Calculated properties

Q: What does r²SCAN give for NiAuZn (space group Cm)?
A: The elastic tensor component C46 is 7.5 GPa.